1. MgAu2Ga [P63/mmc, no. 194]: DFT-r2SCAN interband contribution to ε2 at 3 eV 10, interband contribution to ε2 at 5 eV 4.0
2. CrTeS [P3m1, no. 156]: r2SCAN+rVV10 interband contribution to ε2 at 3 eV 8.3, interband contribution to ε2 at 5 eV 5.7
3. SrNb2Ir2 [I4/mmm, no. 139]: DFT-r2SCAN interband contribution to ε2 at 3 eV 11, interband contribution to ε2 at 5 eV 13
4. Ti6VIn [R-3m, no. 166]: DFT-r2SCAN interband contribution to ε2 at 3 eV 17, interband contribution to ε2 at 5 eV 6.8
5. NaAg2Cd4 [I4/mmm, no. 139]: DFT-r2SCAN interband contribution to ε2 at 3 eV 5.5, interband contribution to ε2 at 5 eV 2.0
6. La2Ir4InSi3 [P-4m2]: DFT-r2SCAN interband contribution to ε2 at 3 eV 14, interband contribution to ε2 at 5 eV 9.0
7. Cr2NiRu [P4/mmm, no. 123]: DFT-r2SCAN interband contribution to ε2 at 3 eV 27, interband contribution to ε2 at 5 eV 7.6
8. Ti4AlSnC2 [P-6m2, no. 187]: DFT-r2SCAN interband contribution to ε2 at 3 eV 16, interband contribution to ε2 at 5 eV 11
9. GaOsO4 [I41md, no. 109]: DFT-r2SCAN interband contribution to ε2 at 3 eV 2.5, interband contribution to ε2 at 5 eV 2.5
10. Mg4Ir2B3 [C2/m, no. 12]: DFT-r2SCAN interband contribution to ε2 at 0.5 eV 25, interband contribution to ε2 at 0.75 eV 20, interband contribution to ε2 at 1 eV 17, interband contribution to ε2 at 1.25 eV 13, interband contribution to ε2 at 1.5 eV 10, interband contribution to ε2 at 2 eV 11
11. La3Ag2Zn3 [Cmcm, no. 63]: DFT-r2SCAN interband contribution to ε2 at 3 eV 6.8, interband contribution to ε2 at 5 eV 5.0
12. BaPt6B2 [P6/mmm]: DFT-r2SCAN interband contribution to ε2 at 0.5 eV 26, interband contribution to ε2 at 0.75 eV 34, interband contribution to ε2 at 1 eV 38, interband contribution to ε2 at 1.25 eV 25, interband contribution to ε2 at 1.5 eV 16, interband contribution to ε2 at 2 eV 12
13. RaHg4F12 [Im-3m, no. 229]: DFT-r2SCAN interband contribution to ε2 at 3 eV 0.05, interband contribution to ε2 at 5 eV 2.1
14. Sr6Sb2ON [Fm-3m, no. 225]: r2SCAN+rVV10 interband contribution to ε2 at 3 eV 6.8, interband contribution to ε2 at 5 eV 6.0
15. Ca2Zn2Ge [C2/m, no. 12]: DFT-r2SCAN interband contribution to ε2 at 3 eV 11, interband contribution to ε2 at 5 eV 4.9
16. Mg4Au2In5 [P2/m]: DFT-r2SCAN interband contribution to ε2 at 3 eV 6.9, interband contribution to ε2 at 5 eV 1.9
17. Sr2Sc2Si2O [I4/mmm, no. 139]: DFT-r2SCAN interband contribution to ε2 at 0.5 eV 14, interband contribution to ε2 at 0.75 eV 16, interband contribution to ε2 at 1 eV 13, interband contribution to ε2 at 1.25 eV 12, interband contribution to ε2 at 1.5 eV 13, interband contribution to ε2 at 2 eV 10
18. Y5Sb4Te [I4/m, no. 87]: r2SCAN+rVV10 interband contribution to ε2 at 3 eV 10, interband contribution to ε2 at 5 eV 11
19. BaNi2Sn2 [C2/m, no. 12]: DFT-r2SCAN interband contribution to ε2 at 0.5 eV 37, interband contribution to ε2 at 0.75 eV 33, interband contribution to ε2 at 1 eV 33, interband contribution to ε2 at 1.25 eV 23, interband contribution to ε2 at 1.5 eV 19, interband contribution to ε2 at 2 eV 9.7
20. Ca2CuAuAs2 [P-6m2, no. 187]: DFT-r2SCAN interband contribution to ε2 at 0.5 eV 8.9, interband contribution to ε2 at 0.75 eV 7.1, interband contribution to ε2 at 1 eV 4.7, interband contribution to ε2 at 1.25 eV 4.1, interband contribution to ε2 at 1.5 eV 5.4, interband contribution to ε2 at 2 eV 17
21. La3SbN [P4/mbm, no. 127]: r2SCAN+rVV10 interband contribution to ε2 at 0.5 eV 63, interband contribution to ε2 at 0.75 eV 40, interband contribution to ε2 at 1 eV 23, interband contribution to ε2 at 1.25 eV 12, interband contribution to ε2 at 1.5 eV 11, interband contribution to ε2 at 2 eV 4.4
22. Y3Ag5Zn6 [Immm]: DFT-r2SCAN interband contribution to ε2 at 3 eV 6.9, interband contribution to ε2 at 5 eV 7.4
23. Ba4AgBi3O12 [Im-3m]: DFT-r2SCAN interband contribution to ε2 at 3 eV 4.4, interband contribution to ε2 at 5 eV 1.3
24. MgHfAu2 [Fm-3m]: DFT-r2SCAN interband contribution to ε2 at 0.5 eV 37, interband contribution to ε2 at 0.75 eV 34, interband contribution to ε2 at 1 eV 28, interband contribution to ε2 at 1.25 eV 21, interband contribution to ε2 at 1.5 eV 10, interband contribution to ε2 at 2 eV 7.5
25. Ca2MgAu3Zn4 [P-4m2, no. 115]: DFT-r2SCAN interband contribution to ε2 at 0.5 eV 91, interband contribution to ε2 at 0.75 eV 50, interband contribution to ε2 at 1 eV 30, interband contribution to ε2 at 1.25 eV 23, interband contribution to ε2 at 1.5 eV 20, interband contribution to ε2 at 2 eV 10
26. Rh2Zn2Al7 [C2/m, no. 12]: DFT-r2SCAN interband contribution to ε2 at 0.5 eV 62, interband contribution to ε2 at 0.75 eV 46, interband contribution to ε2 at 1 eV 46, interband contribution to ε2 at 1.25 eV 44, interband contribution to ε2 at 1.5 eV 37, interband contribution to ε2 at 2 eV 30
27. TiSnSb [Fddd, no. 70]: DFT-r2SCAN interband contribution to ε2 at 0.5 eV 62, interband contribution to ε2 at 0.75 eV 46, interband contribution to ε2 at 1 eV 34, interband contribution to ε2 at 1.25 eV 29, interband contribution to ε2 at 1.5 eV 29, interband contribution to ε2 at 2 eV 25
28. CaLaNiSi [R3m, no. 160]: r2SCAN+rVV10 interband contribution to ε2 at 3 eV 7.4, interband contribution to ε2 at 5 eV 3.9
29. Mg5IrAg4 [P4/mmm, no. 123]: DFT-r2SCAN interband contribution to ε2 at 3 eV 6.7, interband contribution to ε2 at 5 eV 3.3
30. YMnAl [Imma, no. 74]: DFT-r2SCAN interband contribution to ε2 at 3 eV 11, interband contribution to ε2 at 5 eV 8.0
31. Fe3Ni2Pd2 [Cmmm, no. 65]: DFT-r2SCAN interband contribution to ε2 at 3 eV 15, interband contribution to ε2 at 5 eV 5.6
32. La3InC [Pm-3m]: DFT-r2SCAN interband contribution to ε2 at 0.5 eV 27, interband contribution to ε2 at 0.75 eV 24, interband contribution to ε2 at 1 eV 21, interband contribution to ε2 at 1.25 eV 25, interband contribution to ε2 at 1.5 eV 20, interband contribution to ε2 at 2 eV 19